[DFT-r2SCAN] Ir4MgY2Si3 (space group P-4m2, tetragonal): interband ε2 (0.5 eV) = 41, interband ε2 (0.75 eV) = 28, interband ε2 (1 eV) = 33, interband ε2 (1.25 eV) = 18, interband ε2 (1.5 eV) = 18, interband ε2 (2 eV) = 17
[DFT-r2SCAN] Ti5Ru6In (space group Immm): interband ε2 (3 eV) = 28, interband ε2 (5 eV) = 12
[DFT-r2SCAN] NpCaRb2O6 (space group Fm-3m, cubic): interband ε2 (0.5 eV) = 6.2, interband ε2 (0.75 eV) = 0.98, interband ε2 (1 eV) = 0.13, interband ε2 (1.25 eV) = 0.00, interband ε2 (1.5 eV) = 0.02, interband ε2 (2 eV) = 0.57
[DFT-r2SCAN] Al3AgSc4 (space group P4/mmm, tetragonal): interband ε2 (3 eV) = 11, interband ε2 (5 eV) = 6.6